DFT results

At the r2SCAN+U level, brannerite-type manganese(II) metavanadate in C2/m shows an electron effective mass of 2.20 electron masses.

According to DFT (r2SCAN), Ga₂Se₂Te in I4₁md ((001) plane strained biaxially by +1.5%) has an electron effective mass of 0.43 electron masses.